Computed values

CrWN₂ (chromium tungsten nitride) (#164) by PBE (remark: doubtful) => unit-cell volume (16 atoms) 148.7 Å³
intermetallic CrMnAl₂ (#99) by r2SCAN => unit-cell volume (4 atoms) 49.62 Å³